{"compound": "SrRuO3", "space_group": "P2_1/m, #11", "method": "SCAN+rVV10", "conventional cell volume [Å³]": 124.5, "number of formula units Z": 2}